Simulation summary

CrFeHfGe2 (Pbcm) / GGA-PBE / unit cell volume: 288.0 Å³ / number of formula units Z: 4
Mg-In compound Mg5In2 (Ibam) / r2SCAN+rVV10 / unit cell volume (28 atoms): 635.0 Å³
MgCdZn2Se4 (I-4m2) / GGA-PBEsol / unit cell volume (16 atoms): 318.5 Å³
titanium orthosilicate (Cmmm) / GGA-PBEsol / unit cell volume: 110.1 Å³ / number of formula units Z: 2
Os-Ni compound OsNi5 (Cmmm) / r²SCAN / unit cell volume: 132.5 Å³ / number of formula units Z: 2
Sc2TeN (P4/mmm) / PET-OMAD-S (machine-learned potential) / unit cell volume: 73.79 Å³ / number of formula units Z: 1
Ba6Al4(B6O13)(B6O14)(BO3)2 (P-1) / optB88-vdW / unit cell volume: 1435 Å³ / number of formula units Z: 2 / volume per atom: 12.59 Å³
Sn4BN3 (Pm-3m) / r2SCAN+SOC / unit cell volume: 111.2 Å³ / number of atoms in the cell: 8
thallium lead iodide (Cmcm) / PET-MAD-S 1.6 (machine-learned potential) / unit cell volume (20 atoms): 844.3 Å³
Sn2SiGeO8 (Immm) / r²SCAN / unit cell volume: 247.0 Å³ / number of formula units Z: 2 / volume per atom: 10.29 Å³
AlB3N2As2 (Imm2) / PET-OMat-S (machine-learned potential) (remark: doubtful: it relaxed to a cell whose proportions differ from the given one's by over 8%) / unit cell volume (Z = 2): 273.0 Å³ / volume per atom: 17.06 Å³
Hf-Pd-Mg compound HfPd2Mg (P6_3/mmc) / GGA-PBEsol / unit cell volume: 138.5 Å³ / number of atoms in the cell: 8 / volume per atom: 17.31 Å³
silicon (Cmcm) / GGA-PBE / unit cell volume: 164.0 Å³ / number of atoms in the cell: 8
Cd2AsI (R3m) / PET-MAD-S 1.6 (machine-learned potential) / unit cell volume (hexagonal axes, 12 atoms): 402.8 Å³
4H-Ge (P63/mmc) / GGA-PBEsol / unit cell volume: 183.9 Å³ / number of atoms in the cell: 8
B20 cobalt monosilicide / WC / unit cell volume: 85.44 Å³ / number of formula units Z: 4